Formula; Space group; Functional; Remark; Result
wurtzite SiGe; P6_3mc; DFT-PBEsol; -; "conventional cell volume 84.83 Å³; number of formula units Z 2"
ordered Sn0.375Ge0.25Si0.375; Cm; HSEsol; -; "conventional cell volume 406.0 Å³; number of atoms in the cell 16; volume per atom 25.37 Å³"
rubidium thallium rhodium fluoride Rb2TlRhF6; Fm-3m; hybrid DFT (HSE06); -; "conventional cell volume 775.1 Å³; number of formula units Z 4"
scandium gallium nitride ScGaN2; P-4m2; DFT-PBEsol; -; "conventional cell volume 102.1 Å³; number of formula units Z 2"
C12H10O2; P2_1/c; r2SCAN+rVV10; -; "conventional cell volume 464.6 Å³; number of atoms in the cell 48; volume per atom 9.680 Å³"
gadolinium thallium germanide GdTl8Ge; Cmcm; DFT (r2SCAN); -; conventional cell volume (Z = 4) 1149 Å³
BiGeSbO6; P-31c; hybrid DFT (HSE06); -; "conventional cell volume (18 atoms) 228.6 Å³; volume per atom 12.70 Å³"
Pt; Fm-3m; DFT-PBE; -; "conventional cell volume 62.58 Å³; number of atoms in the cell 4"
cobalt titanium oxide CoTi2O4; Fd-3m; DFT-PBEsol; doubtful; "conventional cell volume (Z = 8) 588.6 Å³; volume per atom 10.51 Å³"
calcium magnesium nitride CaMg2N2; P-3m1; DFT (r2SCAN); -; "conventional cell volume 65.35 Å³; number of formula units Z 1"
intermetallic CuLi2Sn; Fm-3m; PET-OMat-S (machine-learned potential); -; "conventional cell volume (16 atoms) 247.8 Å³; volume per atom 15.48 Å³"
post-perovskite CaRuO3; -; DFT-PBEsol; -; conventional cell volume (Z = 4) 218.7 Å³
indium scandium aluminum nitride In2ScAl2N5; R3m; DFT (LDA); -; "conventional cell volume (hexagonal axes) 387.4 Å³; number of atoms in the cell 30"
Ta3PdPt2; P4/mmm; DFT-PBEsol; -; conventional cell volume (Z = 1) 95.07 Å³
intermetallic Fe2Ni3; I4/mmm; EAM (force field); -; conventional cell volume (Z = 2) 112.2 Å³
pyrite-type PbO2; -; DFT (r2SCAN); -; "conventional cell volume (Z = 4) 155.3 Å³; volume per atom 12.94 Å³"